* ZrAgGa (space group P-6m2), on the lattice of ZrAgAl: TPSS electronic density of states near the Fermi level (within about 0.2 eV) 0.682 states/eV per atom, average Fermi velocity 3.761 10⁵ m/s